Computed values

According to r2SCAN+U, HfVF$_6$ in Fm-3m has an electrons per atom (filled shells, Hf 5d) of 1.4, a band centre from the valence band top (filled shells, Hf 5d) of -7.47 eV, an electrons per atom (filled shells, V 3d) of 3.3, a band centre from the valence band top (filled shells, V 3d) of -0.69 eV, an electrons per atom (filled shells, F 2p) of 5.6 and a band centre from the valence band top (filled shells, F 2p) of -6.54 eV.
At the BLYP level, YPdAl$_5$ in P4/mmm shows a density of states within about 0.2 eV of the Fermi level of 0.341 states/eV per atom, a shear modulus (Hill average) of 44.51 GPa, a Young's modulus (Hill average) of 110.3 GPa, an elastic constant C11 of 151.9 GPa, an elastic constant C12 of 12.65 GPa and an elastic constant C13 of 39.85 GPa.